Calculations on orthorhombic ZrNiCu (space group Cmcm) with DFT (r2SCAN) yield an elastic constant C44 of 44.2 GPa, an elastic constant C55 of 88.2 GPa and an elastic constant C66 of 69.2 GPa. Calculations on monoclinic ordered CaSe0.75S0.25 (space group P2/c) with r2SCAN+rVV10 yield an elastic constant C46 of 10.6 GPa. With DFT (r2SCAN), we obtain for monoclinic InTaO3 (space group C2/m) an elastic constant C11 of 135 GPa, an elastic constant C12 of 49.0 GPa, an elastic constant C13 of 34.0 GPa, an elastic constant C22 of 104 GPa, an elastic constant C23 of 10.0 GPa and an elastic constant C33 of 34.3 GPa. Calculations on orthorhombic CrPt6Cu5 (space group Immm) with DFT (r2SCAN) yield an elastic constant C44 of 97.9 GPa, an elastic constant C55 of 99.5 GPa and an elastic constant C66 of 102 GPa. Calculations on triclinic SrCo2(AsO4)2 (space group P-1) with r2SCAN+U yield an elastic constant C44 of 46.6 GPa, an elastic constant C55 of 42.2 GPa, an elastic constant C66 of 41.4 GPa, an elastic constant C14 of -11.3 GPa, an elastic constant C15 of -13.1 GPa and an elastic constant C16 of 7.0 GPa. Calculations on cubic MnCr2Se4 (space group Fd-3m) with DFT (r2SCAN) yield an elastic constant C11 of 103 GPa, an elastic constant C12 of 60.9 GPa and an elastic constant C44 of 36.4 GPa. Calculations on monoclinic AgV4S8 (space group Pm) with r2SCAN+rVV10 yield an elastic constant C46 of -2.9 GPa. With DFT (r2SCAN), we obtain for kesterite Cu2ZnSnSe4 an elastic constant C16 of 0.2 GPa. Calculations on monoclinic Cu2Ag3Zn4 (space group C2/m) with DFT (r2SCAN) yield an elastic constant C11 of 144 GPa, an elastic constant C12 of 116 GPa, an elastic constant C13 of 86.6 GPa, an elastic constant C22 of 124 GPa, an elastic constant C23 of 103 GPa and an elastic constant C33 of 145 GPa. Calculations on monoclinic MnPtSbO6 (space group Pc) with r2SCAN+U yield an elastic constant C46 of -16.5 GPa. With DFT (r2SCAN), we obtain for Nb3Te2 (space group P21/m) an elastic constant C11 of 190 GPa, an elastic constant C12 of 60.0 GPa, an elastic constant C13 of 49.0 GPa, an elastic constant C22 of 145 GPa, an elastic constant C23 of 56.1 GPa and an elastic constant C33 of 157 GPa. Calculations on monoclinic La5Co2 (space group C2/c) with DFT (r2SCAN) yield an elastic constant C44 of 12.8 GPa, an elastic constant C55 of 13.8 GPa, an elastic constant C66 of 10.8 GPa, an elastic constant C15 of 2.3 GPa, an elastic constant C25 of -0.5 GPa and an elastic constant C35 of -7.7 GPa. Calculations on triclinic C20H30Cl2O2P2Pt (space group P-1) with r2SCAN+rVV10 yield an elastic constant C45 of 1.2 GPa, an elastic constant C46 of 1.0 GPa and an elastic constant C56 of 1.2 GPa. Calculations on tetragonal YFeCuSi2 (space group I-4m2) with DFT (r2SCAN) yield an elastic constant C11 of 216 GPa, an elastic constant C12 of 66.9 GPa, an elastic constant C13 of 82.1 GPa, an elastic constant C33 of 210 GPa, an elastic constant C44 of 95.5 GPa and an elastic constant C66 of 78.6 GPa. With r2SCAN+U, we obtain for triclinic Ba3Ti3O8 (space group P-1) an elastic constant C44 of 81.2 GPa, an elastic constant C55 of 80.2 GPa, an elastic constant C66 of 84.3 GPa, an elastic constant C14 of -5.5 GPa, an elastic constant C15 of -10.0 GPa and an elastic constant C16 of 7.4 GPa. With r2SCAN+rVV10, we obtain for trigonal Y2GeCl2 (space group P-3m1) an elastic constant C11 of 93.1 GPa, an elastic constant C12 of 25.6 GPa, an elastic constant C13 of 16.2 GPa, an elastic constant C33 of 31.5 GPa, an elastic constant C44 of 13.9 GPa and an elastic constant C14 of 0.1 GPa. Calculations on orthorhombic Hf4Zn3Ga (space group Pmm2) with DFT (r2SCAN) yield an elastic constant C11 of 182 GPa, an elastic constant C12 of 98.6 GPa, an elastic constant C13 of 95.4 GPa, an elastic constant C22 of 218 GPa, an elastic constant C23 of 69.2 GPa and an elastic constant C33 of 204 GPa. Calculations on monoclinic CaAu(SeO3)2 (space group C2/c) with DFT (r2SCAN) yield an elastic constant C44 of 26.2 GPa, an elastic constant C55 of 17.9 GPa, an elastic constant C66 of 10.8 GPa, an elastic constant C15 of 4.3 GPa, an elastic constant C25 of -10.2 GPa and an elastic constant C35 of -6.6 GPa. Calculations on monoclinic ordered PdSe1.5S0.5 (space group C2/m) with r2SCAN+rVV10 yield an elastic constant C46 of 7.4 GPa. Calculations on orthorhombic K2SrCdSb2 (space group Pmc21) with r2SCAN+rVV10 yield an elastic constant C11 of 56.7 GPa, an elastic constant C12 of 19.5 GPa, an elastic constant C13 of 16.6 GPa, an elastic constant C22 of 49.0 GPa, an elastic constant C23 of 13.6 GPa and an elastic constant C33 of 42.8 GPa. Calculations on orthorhombic BaSrZnP2 (space group Cmc21) with r2SCAN+rVV10 and r2SCAN yield an elastic constant C11 of 107 GPa, an elastic constant C12 of 34.3 GPa, an elastic constant C13 of 29.9 GPa, an elastic constant C22 of 85.0 GPa, an elastic constant C23 of 39.1 GPa and an elastic constant C33 of 57.2 GPa. Calculations on rhombohedral Sr2Mg6AgZn (space group R-3m) with DFT (r2SCAN) yield an elastic constant C11 of 59.0 GPa, an elastic constant C12 of 16.3 GPa, an elastic constant C13 of 25.5 GPa, an elastic constant C33 of 51.8 GPa, an elastic constant C44 of 30.0 GPa and an elastic constant C14 of -10.7 GPa. Calculations on monoclinic Sr2CuGe (space group P21/m) with DFT (r2SCAN) yield an elastic constant C46 of -0.9 GPa. Calculations on Ba2Sr2Sb3 (space group C2/m) with r2SCAN+rVV10 yield an elastic constant C11 of 44.6 GPa, an elastic constant C12 of 24.3 GPa, an elastic constant C13 of 8.4 GPa, an elastic constant C22 of 53.5 GPa, an elastic constant C23 of 28.0 GPa and an elastic constant C33 of 50.9 GPa. With DFT (r2SCAN), we obtain for rhombohedral ordered CuTe0.5Se0.5 (space group R3m) an elastic constant C11 of 83.2 GPa, an elastic constant C12 of 62.2 GPa, an elastic constant C13 of 58.8 GPa, an elastic constant C33 of 90.0 GPa, an elastic constant C44 of 8.1 GPa and an elastic constant C14 of -5.4 GPa. With DFT (r2SCAN), we obtain for monoclinic BaFe2AsN2 (space group P21/m) (remark: elastically unstable) an elastic constant C11 of 70.9 GPa, an elastic constant C12 of 13.8 GPa, an elastic constant C13 of 33.8 GPa, an elastic constant C22 of 144 GPa, an elastic constant C23 of 18.2 GPa and an elastic constant C33 of 80.3 GPa. Calculations on tetragonal LiAgIn2Se4 (space group I-4) with r2SCAN+rVV10 yield an elastic constant C11 of 53.0 GPa, an elastic constant C12 of 36.7 GPa, an elastic constant C13 of 38.6 GPa, an elastic constant C33 of 54.4 GPa, an elastic constant C44 of 20.2 GPa and an elastic constant C66 of 18.9 GPa. Calculations on hexagonal TaFeB (space group P-62m) with DFT (r2SCAN) yield an elastic constant C11 of 481 GPa, an elastic constant C12 of 117 GPa, an elastic constant C13 of 179 GPa, an elastic constant C33 of 466 GPa and an elastic constant C44 of 225 GPa. With DFT (r2SCAN), we obtain for monoclinic Mn(IO3)2 (space group P21) an elastic constant C11 of 87.7 GPa, an elastic constant C12 of 21.1 GPa, an elastic constant C13 of 27.8 GPa, an elastic constant C22 of 23.3 GPa, an elastic constant C23 of 27.3 GPa and an elastic constant C33 of 92.6 GPa. Calculations on BaPd2In2Ga (space group P4/mmm) with DFT (r2SCAN) yield an elastic constant C11 of 168 GPa, an elastic constant C12 of 27.0 GPa, an elastic constant C13 of 24.3 GPa, an elastic constant C33 of 87.1 GPa, an elastic constant C44 of 24.9 GPa and an elastic constant C66 of 6.6 GPa. With r2SCAN+rVV10, we obtain for monoclinic CaAu2GeSe2S2 (space group C2) (remark: elastically unstable) an elastic constant C11 of 49.0 GPa, an elastic constant C12 of 17.8 GPa, an elastic constant C13 of 26.0 GPa, an elastic constant C22 of 53.6 GPa, an elastic constant C23 of 11.5 GPa and an elastic constant C33 of 62.0 GPa. With r2SCAN+rVV10 and r2SCAN, we obtain for monoclinic Ba2SiSe5 (space group Cm) an elastic constant C44 of 7.3 GPa, an elastic constant C55 of 7.2 GPa, an elastic constant C66 of 13.8 GPa, an elastic constant C15 of 2.3 GPa, an elastic constant C25 of 2.7 GPa and an elastic constant C35 of -7.9 GPa.